Calculated properties

Rh₆IrPt (No. 123), (1,1) superlattice by PET-MAD-S 1.6 (machine-learned potential) => modulus of rigidity (Hill average) 145.5 GPa, Hill Young's modulus EH 367.0 GPa, Poisson's ratio from the Hill-averaged bulk and shear moduli 0.261, polycrystalline longitudinal sound velocity 5.497 km/s, polycrystalline shear wave velocity 3.125 km/s, θD from elastic constants 429.2 K
amorphous Ti0.6Mg0.4O1.6 on 4H-SiC by r2SCAN with hybrid band edges (remark: a learned potential made the glass) => VBO (barrier for holes from 4H-SiC into Ti₀.₆Mg₀.₄O₁.₆) 2.125 eV
wurtzite GaN (P63mc), O on N's site next to interstitial F by HSE (remark: O_N–F_i(+2) can rearrange into a lower defect) => (0/2+) thermodynamic transition level above the valence band edge 0.11 eV, (0/2+) thermodynamic transition level below the conduction band edge 3.09 eV
KMgMnCl₆ (No. 15), T = 300 K by r2SCAN+U+rVV10 => median MFP of heat-carrying phonons 4.5 nm, median group speed of heat-conducting phonon modes 1.9 km/s, τ_median of heat-conducting phonons 2.5 ps
NbTiMo₄ (No. 156) by r²SCAN (remark: doubtful: the average over energy may be far from the value at the Fermi level itself, and can even change the other way) => density of states N(E) averaged over approximately EF ± 0.2 eV 0.766 states/eV per atom
Ti2Pd3Ag (P4mm) by r²SCAN => formation enthalpy -0.51 eV/atom
InGaZnO4 (P2/m), F on O's site next to N on O's site, an ordered alloy by HSE (remark: F_O–N_O(+4) may not be converged; N_O(+5) may not be converged) => Eb for p-type limit, EF = Ev (positive if bound) -3.16 eV
BaBiO(BO₃) (No. 62) by r²SCAN => single-axis rms displacement u_rms (Ba, 0 K) 0.038 Å, single-axis rms displacement u_rms (Bi, 0 K) 0.033 Å, single-axis rms displacement u_rms (B, 0 K) 0.056 Å, single-axis rms displacement u_rms (O, 0 K) 0.063 Å
NbRuRhGa (I-4m2) by r²SCAN => Drude plasma frequency 4.47 eV, RMS Fermi velocity 6.19 ×10⁵ m/s, bulk resistivity × electron mean free path 15.4 ×10⁻¹⁶ Ω m², ħω_p,min 1.72 eV, ħω_p (max) 7.36 eV, resistivity–mean free path product along the best axis 5.73 ×10⁻¹⁶ Ω m²
Tl₂AgBr₃Cl (No. 38) by r2SCAN+rVV10 shifted to the HSE06 gap => refractive index extrapolated to infinite wavelength 2.72, high-frequency dielectric constant ε∞ 7.41, index of refraction n for 589 nm light 2.15, Δn(λ → ∞) 1.006, refractive-index anisotropy at 589 nm 0.139, direct-transition absorption onset at α = 1 × 10⁴ cm⁻¹ 0.95 eV
Mn2TiO4 (P4322), (100) surface, ending in half a plane of O over Mn3Ti, from the bulk band edges by HSE => surface electron affinity (EA) 2.96 eV
ThSiSe (No. 139), (103)-oriented surface, top layer a half layer of Si, then Se by r²SCAN => out-of-plane displacement of outer silicon atoms (positive away from the slab centre) -0.62 Å
Cu₂FeO₄ (No. 74) by r2SCAN+U shifted to the HSE06 gap => refractive index for 589 nm light polarised parallel to the a-axis 4.50, index of refraction along b at a wavelength of 589 nm 4.91, RI at 589 nm (along c) 3.79
Co₂AgAl₃ (No. 123) by r²SCAN => minimum cobalt–aluminum bond distance d_min 2.43 Å, minimum silver–aluminum bond distance d_min 2.82 Å
ZnInGaTe4 (I-4), electrons by HSE06+SOC => maximum S²σ/τ at 300 K 8.3 ×10¹⁰ W/(m K² s), maximum S²σ/τ at 600 K 29 ×10¹⁰ W/(m K² s), maximum S²σ/τ at 900 K 54 ×10¹⁰ W/(m K² s)
YMgAg₄ (No. 12) by r²SCAN => compression modulus 78 GPa
TiNiRhCu (No. 216) by r²SCAN => stiffness matrix element C11 202 GPa, stiffness matrix element C12 204 GPa, stiffness matrix element C44 99.8 GPa
NpV2PoO8 (Imm2) by r²SCAN (remark: One compound that might be among its lowest competing phases, V2Po4O9 (structure by analogy, space group Pnma, with 120 atoms in its primitive cell), went uncalculated, so the energy above the hull may be too low) => energy above the ground-state hull 74 meV atom⁻¹
Au(001) in contact with HfC(001) by r2SCAN+rVV10 => W_sep 1.95 J/m2, work of adhesion Wad (at most 2γ_metal) 1.95 J/m2, Young–Dupré contact angle 66 °, vertical distance across the interface 2.39 Å
Ta₃Mo₅ (No. 71) by r²SCAN => Im ε_inter at ħω = 3 eV 20, Im ε_inter at ħω = 5 eV 19
PtIr (Pmmn) by rev-vdW-DF2 => density of states N(E) averaged over approximately EF ± 0.2 eV 1.172 states/eV per atom, average Fermi velocity 3.888 10⁵ m/s
Fe2CoPt (I4/mmm) by r²SCAN => site-projected magnetic moment of Fe 3.20 Bohr magnetons, site-projected magnetic moment of Co 1.93 Bohr magnetons, site-projected magnetic moment of Pt 0.44 Bohr magnetons
CdZnSe₂ (No. 31) by r²SCAN (remark: signs depend on the cell's orientation) => second-harmonic generation coefficient d33 -27.2 pm/V, second-harmonic generation coefficient d32 11.3 pm/V, second-harmonic generation coefficient d31 11.1 pm/V
Mo₂Ru (No. 164) by TPSS => density of states N(E) averaged over approximately EF ± 0.2 eV 1.235 states/eV per atom